First-principles data

Within r²SCAN+rVV10, Y2Se3 (Fddd) is found to have a bulk over shear modulus of 1.58, a longitudinal sound speed of 4.20 km/s, a transverse sound speed of 2.46 km/s, a mean sound speed of 2.73 km/s, a Debye temperature of 266 K and a minimum lattice thermal conductivity of 0.54 W/(m K).

Within r2SCAN, monoclinic MgZn3Ga (P21/m) is found to have a shear modulus of 18.3 GPa, a Young's modulus of 48.5 GPa, a Poisson ratio of 0.32, a density of 5.75 g/cm³ and a hydrostatic bulk modulus of 30.7 GPa.

Within r2SCAN, tetragonal La9MgIn2 (P4/mmm) is found to have an electrons per atom (filled shells, In 5p) of 2.1 and a band centre from the Fermi level (filled shells, In 5p) of -1.20 eV.

orthorhombic ZrAsSe (Immm) was studied in LDA, where its formation energy equals -1.23 eV/atom.

Within HSE06, p-type carriers in hexagonal HoAuGe (P63mc) is found to have a Seebeck coefficient at 600 K (doping 1e+18 per cm³) of -27 μV/K, a Seebeck coefficient at 600 K (doping 1e+19 per cm³) of -26 μV/K and a Seebeck coefficient at 600 K (doping 1e+20 per cm³) of -9 μV/K.

The (110) surface of HfZr3N4 (P4/mmm) (11.4 Å film) was studied in r2SCAN (remark: doubtful), where its density of states within about 0.2 eV of the Fermi level equals 0.302 states/eV per atom.

A V(P) center in triclinic RuSi4P4 (P1) (at (0.16, 0.02, 0.32), Wyckoff 1a) was studied in r²SCAN with HSE06 band edges, where its zero phonon line (electron capture at charge +1) equals 1.15 eV, its relaxation energy (electron capture at charge +1) equals 0.32 eV, its mean phonon energy (electron capture at charge +1) equals 27 meV, its lower bound on the Huang Rhys factor (electron capture at charge +1) equals 12.0, its classical barrier to nonradiative capture (electron capture at charge +1) equals 0.52 eV and its emission peak if radiative (electron capture at charge +1) equals 0.82 eV.

Within HSE06, monoclinic CsNpPuCl6 (C2/c) is found to have a calculated least direct gap of 1.43 eV.

La2Au3Ga4Al (P-4m2) was studied in r2SCAN, where its Poisson ratio equals 0.33, its density equals 9.46 g/cm³ and its hydrostatic bulk modulus equals 98.1 GPa.

ZnTi3O7 (Cc) was studied in HSE06, of the electrons alone, at long wavelengths, where its birefringence equals 0.091 and its refractive index equals 2.336.

Within r2SCAN, monoclinic Y2Ni2Cu (C2/c) is found to have an absorption of a small sphere in water (400 to 700 nm) of 16 μm²/μm³ and an absorption of a small sphere in water (700 to 1350 nm) of 5.1 μm²/μm³.

Within HSE06, NaAgAlF6 (C2) is found to have an elastic Debye temperature of 276.6 K.